Computed values

## rhombohedral CuHFCl [R3m, rhombohedral], sheet, 4 layers
PBE+D3(BJ) results
cleavage energy: 0.91 J/m²

## orthorhombic WMoSe3Te [Pmc21, orthorhombic], sheet, 1 layer
PET-MAD-S 1.6+D3(BJ) (machine-learned potential) results
cleavage energy: 0.43 J/m²

## beta-MoB2 [R-3m]
r2SCAN results
rigidity modulus: 237 GPa
elastic modulus: 567 GPa
experiment: MoB2 (phase not stated): Young's modulus 569 GPa

## antifluorite lithium sulfide
HSE06 results
calculated minimum direct band gap: 5.35 eV

## O3-NaScO2, +2% biaxial strain in the (0001) plane, other dimensions held
PBEsol results
remark: doubtful
directional harmonic mean hole mass ⟨1/m_h*⟩⁻¹: 0.972 m0

## cubic Zn4TeSe3 [P-43m, cubic], at 2 GPa
PBE results
remark: without LO-TO splitting
highest phonon wavenumber at q = 0 (without LO–TO splitting): 205 cm^-1

## tetragonal MnAgAs [P4/nmm, tetragonal]
r²SCAN+rVV10 results
largest site-resolved magnetic moment: 3.96 μB
saturation magnetization: 0.00 T
E(lowest non-FM order) − E(FM): -386 meV per magnetic atom

## orthorhombic MnTaF7 [Imma, orthorhombic]
r²SCAN+U results
mass per unit volume: 3.93 g/cm³

## hexagonal TaNbC2 [P-6m2, hexagonal]
PET-MAD-S 1.6 (machine-learned potential) results
arithmetic mean of the Voigt and Reuss shear moduli: 108.4 GPa
E_VRH: 283.5 GPa
ν_VRH: 0.307
longitudinal sound velocity v_l (polycrystalline): 6.422 km s⁻¹
polycrystalline transverse sound velocity: 3.388 km s⁻¹
Debye characteristic temperature from elastic data: 478.5 K

## hexagonal lanthanum bromide [P63/m, hexagonal], on the lattice of LaCl3
PBEsol results
calculated band-gap energy: 2.93 eV
experiment: LaBr3 (phase not stated): band gap 5.9 eV (10 K, Ce-doped, approximate determination, VUV luminescence excitation)

## orthorhombic BNH2 [Cmc21, orthorhombic]
r²SCAN+D4 results
calculated band-gap energy: 5.87 eV

## Ni6MnO7 [R-3m]
r²SCAN+U results
largest site-resolved magnetic moment: 4.18 μB

## orthorhombic Mg2NbN3 [Immm, orthorhombic]
r2SCAN results
magnetization M: 0.00 Bohr magnetons per atom

## C54 TiSi2 [Fddd], +0.75% uniaxial strain along [010]
PBEsol results
longest Ti–neighbour distance in the first coordination sphere: 2.771 angstrom
average transverse strain: -0.044 %

## orthorhombic Ba5In4Te4S7 [Imm2, orthorhombic]
DD-r²SCANH with spin-orbit coupling results
offset of the lowest direct gap above the band gap computed with DD-r²SCANH: 0.01 eV

## tetragonal W2RhAl5 [P4/mmm, tetragonal]
r2SCAN results
E_form: -0.14 eV per atom

## trigonal LiCaCoF6 [P-31c, trigonal]
r2SCAN results
mass per unit volume: 3.48 g/cm³
decomposition energy (negative if stable): 90 meV per atom
E_coh per atom: 4.53 eV per atom

## O-form phosphorus pentoxide
r2SCAN results
self-trapping energy E_ST of a hole: 1.31 eV
single-particle level of the hole polaron measured from the VBM: 2.97 eV

## Co2Cr3MoO8 [R-3m]
r2SCAN results
mass per unit volume: 5.57 g/cm³
decomposition energy (negative if stable): 79 meV per atom
E_coh per atom: 5.42 eV per atom

## tetragonal YPt3Ge [P4mm, tetragonal]
r2SCAN results
magnetization M: 0.00 Bohr magnetons per atom

## CaCuAlN2 [P2/m]
r²SCANh results
magnetization M: 0.00 Bohr magnetons per atom

## demicheleite-(I) (bismuth sulfoiodide), window: 150 450
r²SCAN+D4 results
wavenumber of the most intense Raman band in the 150–450 cm⁻¹ region: 294 cm^-1
Raman scattering efficiency of the strongest peak in the 150–450 cm⁻¹ range: 3841.2 10⁻⁹ per cm and steradian
total Raman scattering efficiency in the 150–450 cm⁻¹ range (excluding LO modes): 7648.7 10⁻⁹ per cm and steradian
integrated intensity of the strongest Raman peak between 150 and 450 cm⁻¹ relative to the total above 50 cm⁻¹ (LO modes excluded): 21 %
top vibrational frequency ν_max at q = 0 (no LO–TO correction): 295 cm^-1

## orthorhombic HgAsNI2 [Amm2, orthorhombic], on the lattice of HgPNI2
LDA results
calculated band-gap energy: 0.84 eV

## zinc blende ZnSe [F-43m, cubic]
revPBE results
remark: doubtful: it includes the strain energy of another functional's geometry
energy difference ΔE with respect to the wurtzite phase: -1.47 meV per atom